First-principles data

r2SCAN+rVV10 gives the (0001) face of Bi2Se2S [R-3m, #166] a γ_surf of 0.15 J/m².

DFT-PBEsol gives the (10-10) face of Ni2Fe [P-62m, #189] (5.9 Å film) a γ_surf of 2.45 J/m².

DFT (r2SCAN) gives the (001) surface of Ba3Al10TiO20 [C2/m] (remark: may be polar) a γ_surf of 1.65 J/m².

hybrid DFT (HSE06) gives the (100) face of VLaO4 [P4/nbm, #125] (5.7 Å film) a γ_surf of 0.37 J/m².

DFT (r2SCAN) predicts that the (011) surface of HfTi2AlN [Cmcm] has a γ_surf of 2.17 J/m².

DFT (r2SCAN) predicts that the (103) face of Al2MnCr3 [P4mm, #99] has a γ_surf of 1.88 J/m².

DFT (r2SCAN) gives the (111) face of Zn5Au5Nd2 [Pmmm, #47] a γ_surf of 1.14 J/m².

DFT (r2SCAN) predicts that the (001) face of In5MgY6 [Cmmm, #65] (outermost layer a half layer of MgIn2, subsurface 3 Y) has a γ_surf of 1.15 J/m².

DFT (r2SCAN) predicts that the (001) face of Au2EuSi2 [I4/mmm, #139] (outermost layer a half layer of Eu, subsurface Si) has a γ_surf of 1.42 J/m².

DFT (r2SCAN) predicts that the (010) face of TaRhO4 [Cmmm, #65] has a γ_surf of 0.94 J/m².

DFT (r2SCAN) gives the (100) face of In9O8 [Fm-3m, #225] a γ_surf of 0.53 J/m².

r2SCAN+D3(BJ) predicts that the (100) face of MgK2GeS4 [C2, #5] (10.6 Å film) has a γ_surf of 0.47 J/m².